{"compound": "BaTiO3 (BTO)", "space_group": "Amm2", "method": "DFT (PBE)", "cell volume V [Å³]": 134.0, "number of formula units Z": 2}
{"compound": "CoFe4Ni", "space_group": "P2/m", "method": "hybrid DFT (HSE06)", "cell volume V (Z = 1) [Å³]": 72.62, "volume per atom [Å³]": 12.10}
{"compound": "F6HgSr2", "space_group": "P-62m", "method": "DFT (r2SCAN)", "cell volume V (9 atoms) [Å³]": 124.8}
{"compound": "otavite (cadmium carbonate)", "method": "r2SCAN, at 300 K with vibrations", "cell volume V (hexagonal axes) [Å³]": 349.2, "number of formula units Z": 6}
{"compound": "Ag2InMgSr12", "space_group": "Cmmm", "method": "MACE-MPA-0 (machine-learned potential)", "cell volume V (32 atoms) [Å³]": 1409, "volume per atom [Å³]": 44.03}
{"compound": "Co3NiO8", "space_group": "R-3m", "method": "r2SCAN+rVV10", "cell volume V (hexagonal axes) [Å³]": 348.4, "number of atoms in the cell": 36}
{"compound": "O6Pb2SnTi", "space_group": "I4mm", "method": "hybrid DFT (HSE06)", "cell volume V [Å³]": 258.6, "number of formula units Z": 2}
{"compound": "post-aragonite barium carbonate", "method": "r2SCAN+rVV10", "cell volume V [Å³]": 130.0, "number of formula units Z": 2, "volume per atom [Å³]": 13.00}
{"compound": "rock-salt GeS", "space_group": "Fm-3m", "method": "r2SCAN+rVV10", "cell volume V (8 atoms) [Å³]": 155.2}
{"compound": "SnCdZn2O4", "space_group": "Pm", "method": "vdW-DF-C09", "cell volume V (Z = 1) [Å³]": 107.7}
{"compound": "KCN", "space_group": "Imm2", "method": "DFT (r2SCAN)", "cell volume V [Å³]": 135.9, "number of formula units Z": 2}
{"compound": "Hg4Zn4Se7Te", "space_group": "P3m1", "method": "DFT (r2SCAN)", "cell volume V [Å³]": 428.1, "number of formula units Z": 1}
{"compound": "CoFe2P", "space_group": "I-4", "method": "DFT (r2SCAN)", "cell volume V (Z = 8) [Å³]": 357.8}
{"compound": "LiAgSe", "space_group": "Pmn21", "method": "MS1", "cell volume V (Z = 2) [Å³]": 119.7, "volume per atom [Å³]": 19.94}
{"compound": "alpha-quartz SiO2", "space_group": "P3221", "method": "PET-OMAD-S (machine-learned potential)", "cell volume V (Z = 3) [Å³]": 116.0, "volume per atom [Å³]": 12.89}
{"compound": "LiFeO2 (lithium iron(III) oxide)", "space_group": "P6222", "method": "r2SCAN+U", "cell volume V [Å³]": 164.6, "number of atoms in the cell": 12}
{"compound": "B2 nickel monoaluminide", "space_group": "Pm-3m", "method": "DFT (PBEsol)", "cell volume V [Å³]": 23.46, "number of formula units Z": 1}
{"compound": "PoSb2Te2", "space_group": "P-3m1", "method": "r2SCAN+D4", "cell volume V (Z = 1) [Å³]": 172.3}
{"compound": "F8K6Pb", "space_group": "R-3", "method": "DFT (r2SCAN)", "cell volume V (hexagonal axes) [Å³]": 841.5, "number of formula units Z": 3}
{"compound": "BiGa4InSb4", "space_group": "I-4", "method": "r2SCAN+rVV10", "cell volume V (20 atoms) [Å³]": 604.2}
{"compound": "Al5As4Sb", "space_group": "R3m", "method": "DFT (PBEsol)", "cell volume V (hexagonal axes) [Å³]": 721.2, "number of atoms in the cell": 30}
{"compound": "Cl6Pb2V", "space_group": "R-3", "method": "r2SCAN+U+rVV10", "cell volume V (hexagonal axes) [Å³]": 710.6, "number of formula units Z": 3}
{"compound": "NiCu3", "space_group": "Cmmm", "method": "DFT (PBEsol)", "cell volume V [Å³]": 88.15, "number of atoms in the cell": 8}
{"compound": "BrClCs2", "space_group": "P4mm", "method": "DFT (PBE)", "cell volume V [Å³]": 475.0, "number of formula units Z": 3}
{"compound": "BaCuIr2", "space_group": "Cm", "method": "hybrid DFT (HSE06)", "cell volume V (Z = 2) [Å³]": 180.6}
{"compound": "AuCsSe2Zn", "space_group": "Cmme", "method": "r2SCAN+rVV10", "cell volume V [Å³]": 563.2, "number of atoms in the cell": 20}
{"compound": "AsIn4N2P", "space_group": "I-4", "method": "PET-OMAD-S (machine-learned potential)", "cell volume V (Z = 2) [Å³]": 325.8, "volume per atom [Å³]": 20.36}
{"compound": "Cu2NiTiO4", "space_group": "P2/m", "method": "r2SCAN+U", "cell volume V (Z = 1) [Å³]": 89.68, "volume per atom [Å³]": 11.21}
{"compound": "PbSrGe2O6", "space_group": "P4/mmm", "method": "DFT (r2SCAN)", "cell volume V (Z = 1) [Å³]": 111.7}
{"compound": "Co2NbTi", "space_group": "P4/mmm", "method": "DFT (PBEsol)", "remark": "not the ground state", "cell volume V [Å³]": 53.49, "number of atoms in the cell": 4}
{"compound": "wurtzite boron arsenide", "space_group": "P63mc", "method": "CHGNet 0.3.0 (machine-learned potential)", "cell volume V [Å³]": 56.24, "number of formula units Z": 2}
{"compound": "AgCa2Ge4Pd3", "space_group": "P-4m2", "method": "DFT (r2SCAN)", "cell volume V (Z = 1) [Å³]": 192.0}